Calculated properties

* Ba2OTe in P4/nmm, no. 129, N incorporated on the O sublattice: r2SCAN+rVV10 with HSE06 band edges number of unpaired electrons (q = +2) 1, number of unpaired electrons (q = +1) 0.00, number of unpaired electrons (q = 0) 1, number of unpaired electrons (q = -1) 0.00
* CsSbP2O8 in P-3, no. 147, O monovacancy, Wyckoff position 2d (1/3, 2/3, 0.15): r2SCAN with HSE06 band edges (remark: further charges may be stable) number of unpaired electrons (q = +2) 0.00, number of unpaired electrons (q = +1) 1, number of unpaired electrons (q = 0) 0.00
* BaZnSnS4 in Fdd2, Sn on Zn's site, site 16b at 0.11 0.12 0.75: r2SCAN+rVV10 with HSE06 band edges (remark: further charges may be stable) number of unpaired electrons (q = +2) 0.00, number of unpaired electrons (q = +1) 1, number of unpaired electrons (q = 0) 0.00
* α-germanium, substitutional Zn dopant: r2SCAN with HSE06 band edges (remark: further charges may be stable) number of unpaired electrons (q = -1) 1, number of unpaired electrons (q = -2) 0.00
* Zn3MgSe4 in P-43m, no. 215, Li incorporated on the Mg sublattice: r2SCAN with HSE06 band edges (remark: further charges may be stable) number of unpaired electrons (q = 0) 1, number of unpaired electrons (q = -1) 0.00
* dibismuth trimolybdenum dodecaoxide (Bi2Mo3O12) in P2_1/c, no. 14, Mo interstitial: r2SCAN with HSE06 band edges (remark: further charges may be stable) number of unpaired electrons (q = +6) 0.00, number of unpaired electrons (q = +5) 1, number of unpaired electrons (q = +3) 1, number of unpaired electrons (q = +2) 2, number of unpaired electrons (q = +1) 1, number of unpaired electrons (q = 0) 0.00
* CuAu-ordered CuInS2 in P-4m2, S on In's site: r2SCAN with HSE06 band edges number of unpaired electrons (q = 0) 1, number of unpaired electrons (q = -1) 0.00
* Al7BN8 in Cm, Eu on Al's site, site 4b at 0.34 0.24 0.17: r2SCAN with HSE06 band edges number of unpaired electrons (q = +2) 4, number of unpaired electrons (q = +1) 5, number of unpaired electrons (q = 0) 6, number of unpaired electrons (q = -1) 7